Simulation summary

tetragonal SnHg₂Se₄ [I4̄] by r²SCAN+rVV10 shifted to the HSE06 gap -> computed absorption onset relative to the band gap 0.05 eV, E_onset (direct absorption, α = 10/μm) 2.31 eV, linear absorption coefficient (direct transitions, 589 nm) 7.9 per μm, ideal solar conversion efficiency of a 0.5 micron thick PV cell without phonon-assisted absorption 29.7 %
triclinic potassium plumbite (K₂PbO₂) [P1̄] by r²SCAN shifted to the HSE06 gap -> computed absorption onset relative to the band gap 0.39 eV, E_onset (direct absorption, α = 10/μm) 3.41 eV, linear absorption coefficient (direct transitions, 589 nm) 0.00 per μm, ideal solar conversion efficiency of a 0.5 micron thick PV cell without phonon-assisted absorption 3.4 %
tetragonal mercurous fluoride (HgF) [I4/mmm] by r²SCAN+rVV10 shifted to the HSE06 gap -> computed absorption onset relative to the band gap 1.66 eV, E_onset (direct absorption, α = 10/μm) 3.82 eV, linear absorption coefficient (direct transitions, 589 nm) 0.00 per μm, ideal solar conversion efficiency of a 0.5 micron thick PV cell without phonon-assisted absorption 0.4 %
monoclinic GeSiSe₃ [C2/m] by r²SCAN+rVV10 shifted to the HSE06 gap -> computed absorption onset relative to the band gap 0.89 eV, E_onset (direct absorption, α = 10/μm) 3.13 eV, linear absorption coefficient (direct transitions, 589 nm) 0.33 per μm, ideal solar conversion efficiency of a 0.5 micron thick PV cell without phonon-assisted absorption 10.8 %
LaGaIrO6 [P-31c] by r²SCAN shifted to the HSE06 gap -> computed absorption onset relative to the band gap 0.24 eV, E_onset (direct absorption, α = 10/μm) 2.20 eV, linear absorption coefficient (direct transitions, 589 nm) 3.9 per μm, ideal solar conversion efficiency of a 0.5 micron thick PV cell without phonon-assisted absorption 19.0 %
In2HfSe3 [P21/m] by r²SCAN+rVV10 shifted to the HSE06 gap -> computed absorption onset relative to the band gap 0.56 eV, E_onset (direct absorption, α = 10/μm) 1.77 eV, linear absorption coefficient (direct transitions, 589 nm) 27 per μm, ideal solar conversion efficiency of a 0.5 micron thick PV cell without phonon-assisted absorption 0.5 %
monoclinic FeAgK₂Cl₆ [P2₁/c] by r²SCAN+U+rVV10 shifted to the HSE06 gap -> computed absorption onset relative to the band gap 0.29 eV, E_onset (direct absorption, α = 10/μm) 2.55 eV, linear absorption coefficient (direct transitions, 589 nm) 0.00 per μm, ideal solar conversion efficiency of a 0.5 micron thick PV cell without phonon-assisted absorption 11.9 %
orthorhombic Cm₂(CN₂)NCl [Cmmm] by r²SCAN shifted to the HSE06 gap -> computed absorption onset relative to the band gap 0.74 eV, E_onset (direct absorption, α = 10/μm) 3.82 eV, linear absorption coefficient (direct transitions, 589 nm) 0.00 per μm, ideal solar conversion efficiency of a 0.5 micron thick PV cell without phonon-assisted absorption 3.6 %
RbPdI2Br6 [P1] by r²SCAN+rVV10 shifted to the HSE06 gap -> computed absorption onset relative to the band gap 0.20 eV, E_onset (direct absorption, α = 10/μm) 1.28 eV, linear absorption coefficient (direct transitions, 589 nm) 19 per μm, ideal solar conversion efficiency of a 0.5 micron thick PV cell without phonon-assisted absorption 24.9 %
monoclinic CrBaCsO₄ [P2₁/m] by r²SCAN+U shifted to the HSE06 gap -> computed absorption onset relative to the band gap 0.34 eV, E_onset (direct absorption, α = 10/μm) 5.11 eV, linear absorption coefficient (direct transitions, 589 nm) 0.00 per μm, ideal solar conversion efficiency of a 0.5 micron thick PV cell without phonon-assisted absorption 3.8 %
monoclinic Sn₂Sr₃Li₄N₆ [C2/m] by r²SCAN shifted to the HSE06 gap -> computed absorption onset relative to the band gap 0.12 eV, E_onset (direct absorption, α = 10/μm) 3.47 eV, linear absorption coefficient (direct transitions, 589 nm) 0.00 per μm, ideal solar conversion efficiency of a 0.5 micron thick PV cell without phonon-assisted absorption 10.2 %
NiAsO2 [P1] by r²SCAN+U shifted to the HSE06 gap -> computed absorption onset relative to the band gap 0.31 eV, E_onset (direct absorption, α = 10/μm) 2.19 eV, linear absorption coefficient (direct transitions, 589 nm) 0.00 per μm, ideal solar conversion efficiency of a 0.5 micron thick PV cell without phonon-assisted absorption 16.0 %
monoclinic MnPbNaCl₆ [C2] by r²SCAN+U+rVV10 shifted to the HSE06 gap -> computed absorption onset relative to the band gap 0.14 eV, E_onset (direct absorption, α = 10/μm) 1.66 eV, linear absorption coefficient (direct transitions, 589 nm) 14 per μm, ideal solar conversion efficiency of a 0.5 micron thick PV cell without phonon-assisted absorption 28.1 %
monoclinic Ag₂YO₄ [C2/c] by r²SCAN shifted to the HSE06 gap -> computed absorption onset relative to the band gap 0.08 eV, E_onset (direct absorption, α = 10/μm) 1.76 eV, linear absorption coefficient (direct transitions, 589 nm) 24 per μm, ideal solar conversion efficiency of a 0.5 micron thick PV cell without phonon-assisted absorption 24.8 %
monoclinic LaRbSiTe₄ [P2₁/m] by r²SCAN+rVV10 shifted to the HSE06 gap -> computed absorption onset relative to the band gap 0.47 eV, E_onset (direct absorption, α = 10/μm) 2.77 eV, linear absorption coefficient (direct transitions, 589 nm) 1.1 per μm, ideal solar conversion efficiency of a 0.5 micron thick PV cell without phonon-assisted absorption 16.7 %
rhombohedral CaNbB₂O₆ [R3̄] by r²SCAN shifted to the HSE06 gap -> computed absorption onset relative to the band gap 0.11 eV, E_onset (direct absorption, α = 10/μm) 2.22 eV, linear absorption coefficient (direct transitions, 589 nm) 0.00 per μm, ideal solar conversion efficiency of a 0.5 micron thick PV cell without phonon-assisted absorption 9.3 %
rhombohedral CrTi₃Sn₂P₆O₂₄ [R3] by r²SCAN+U shifted to the HSE06 gap -> computed absorption onset relative to the band gap 0.00 eV, E_onset (direct absorption, α = 10/μm) 1.24 eV, linear absorption coefficient (direct transitions, 589 nm) 0.00 per μm, ideal solar conversion efficiency of a 0.5 micron thick PV cell without phonon-assisted absorption 9.1 %
C14H9CuN6S [P-1] by r²SCAN+rVV10 shifted to the HSE06 gap -> computed absorption onset relative to the band gap 0.44 eV, E_onset (direct absorption, α = 10/μm) 3.22 eV, linear absorption coefficient (direct transitions, 589 nm) 1.5 per μm, ideal solar conversion efficiency of a 0.5 micron thick PV cell without phonon-assisted absorption 18.1 %
Rb3AuPb4 [Pmmn] by r²SCAN shifted to the HSE06 gap -> computed absorption onset relative to the band gap 0.29 eV, E_onset (direct absorption, α = 10/μm) 1.24 eV, linear absorption coefficient (direct transitions, 589 nm) 44 per μm, ideal solar conversion efficiency of a 0.5 micron thick PV cell without phonon-assisted absorption 18.1 %
monoclinic HgAg₂GeTe₃S [Cm] by r²SCAN+rVV10 shifted to the HSE06 gap -> computed absorption onset relative to the band gap 0.05 eV, E_onset (direct absorption, α = 10/μm) 1.67 eV, linear absorption coefficient (direct transitions, 589 nm) 20 per μm, ideal solar conversion efficiency of a 0.5 micron thick PV cell without phonon-assisted absorption 23.8 %
orthorhombic RhCuSr₂O₅ [Cmc2₁] by r²SCAN shifted to the HSE06 gap -> computed absorption onset relative to the band gap 0.12 eV, E_onset (direct absorption, α = 10/μm) 1.49 eV, linear absorption coefficient (direct transitions, 589 nm) 34 per μm, ideal solar conversion efficiency of a 0.5 micron thick PV cell without phonon-assisted absorption 29.1 %
Tl3SBr [C2/m] by r²SCAN+rVV10 shifted to the HSE06 gap -> computed absorption onset relative to the band gap 0.56 eV, E_onset (direct absorption, α = 10/μm) 2.14 eV, linear absorption coefficient (direct transitions, 589 nm) 8.1 per μm, ideal solar conversion efficiency of a 0.5 micron thick PV cell without phonon-assisted absorption 17.4 %
orthorhombic gold difluoride (AuF₂) [Cmce] by r²SCAN+rVV10 shifted to the HSE06 gap -> computed absorption onset relative to the band gap 0.28 eV, E_onset (direct absorption, α = 10/μm) 2.51 eV, linear absorption coefficient (direct transitions, 589 nm) 0.00 per μm, ideal solar conversion efficiency of a 0.5 micron thick PV cell without phonon-assisted absorption 11.0 %
orthorhombic ZnPrCsTe₃ [Cmcm] by r²SCAN+rVV10 shifted to the HSE06 gap (remark: 4f levels left out) -> computed absorption onset relative to the band gap 0.18 eV, E_onset (direct absorption, α = 10/μm) 2.67 eV, linear absorption coefficient (direct transitions, 589 nm) 0.048 per μm, ideal solar conversion efficiency of a 0.5 micron thick PV cell without phonon-assisted absorption 17.0 %